ZrTi2AgN (space group P4/mmm) / DFT-r2SCAN / magnon bandwidth 198 meV